First-principles data

| Compound | Space group | System | Functional | net spin moment [μB per atom] |
|---|---|---|---|---|
| Hf5FeSb2 | I4/mcm | - | r2SCAN | 0.32 |
| NaAgCuF$_{6}$ | P4$_{2}$nm | - | r²SCAN+U | 0.00 |
| Ag$_{2}$CrF$_{8}$ | P-1 | - | r2SCAN | 0.00 |
| Hf$_{2}$TiCrN$_{4}$ | Pmm2 | +1.6% biaxial strain in the (100) plane, other dimensions held | r2SCAN | 0.29 |